## hcp zinc in P6<sub>3</sub>/mmc
r²SCAN-L results
conventional cell volume: 30.44 Å³
number of atoms in the cell: 2

## CdBi<sub>2</sub>Se in P6<sub>3</sub>/mmc
r²SCAN+rVV10 results
cell volume V: 276.7 Å³
number of atoms in the cell: 8

## TaNbS<sub>5</sub> in Pm
GGA-PBE results
unit cell volume (7 atoms): 173.2 Å³

## double perovskite Sr<sub>2</sub>AlSbO<sub>6</sub>
r2SCAN meta-GGA results
volume of the conventional unit cell: 469.2 Å³
number of formula units Z: 4

## BeCd<sub>2</sub>ZnTe<sub>4</sub> in I-4
r2SCAN meta-GGA results
cell volume V (Z = 2): 478.6 Å³

## YMnZn in P-62m
r2SCAN meta-GGA results
cell volume: 185.5 Å³
number of atoms in the cell: 9

## Y<sub>3</sub>Mg<sub>2</sub>Tl in P-3m1
DFT-LDA results
unit cell volume (6 atoms): 151.5 Å³

## Zr<sub>5</sub>NbN<sub>6</sub> in P-6m2
GGA-PBEsol results
volume of the unit cell: 138.4 Å³
number of atoms in the cell: 12
volume per atom: 11.53 Å³

## AgCd<sub>2</sub>AlSe<sub>4</sub> in I-42m
PET-MAD-S 1.6 (machine-learned potential) results
unit cell volume (Z = 2): 426.2 Å³

## Cd6Ni in R-3
DFT-LDA results
volume of the unit cell (hexagonal axes): 374.9 Å³
number of atoms in the cell: 21
volume per atom: 17.85 Å³

## BaBe<sub>2</sub>SiP in I4mm
GGA-PBEsol results
unit cell volume: 179.0 Å³
number of formula units Z: 2
volume per atom: 17.90 Å³

## Zr<sub>6</sub>CuSb<sub>2</sub> in P-62m
r2SCAN meta-GGA results
cell volume V: 194.8 Å³
number of formula units Z: 1
volume per atom: 21.65 Å³